First-principles data

Crystal  Symmetry  System  Theory  Result
Pmmn Ag3Sn(100) on Fm-3m Na2S(111)  -  -  r²SCAN+rVV10  closest atomic contact across the interface 2.72 Å; interface dipole potential 1.59 eV
F5 H1 Hg2  Cmcm  -  DFT-r2SCAN  electron effective mass m* 0.47 m_e
Al2SbAs  I-42d  (103) surface  r²SCAN+rVV10  surface energy γ 1.01 J/m^2
As2 B1 Ga1  P3m1  +2.4% equibiaxial strain in (0001)  DFT-r2SCAN  average volume per atom 18.9 Å^3/atom
C5H6N2O5  P-1  pressure: 3 GPa  DFT (LDA)  harmonic average of the effective mass of holes over crystal directions 1.909 m_e
TaNi2Te3  P21/m  sheet, 2 layers  rVV10  cleavage energy 0.48 J/m^2
(21-30) C14 TiZn2 surface  -  -  DFT-r2SCAN  surface energy γ 1.83 J/m^2
Cl4 I2 Re1 Tl2  C2/m  -  r²SCAN+rVV10  iodine electric field gradient (Vzz) 40.7 ×10²¹ V/m²; (Vxx − Vyy)/Vzz at the I site 0.03; I quadrupolar coupling constant CQ (absolute value) 678 MHz; I NQR frequency ν_NQR (highest line) 203 MHz; chlorine electric field gradient (Vzz) 13.2 ×10²¹ V/m²; (Vxx − Vyy)/Vzz at the Cl site 0.05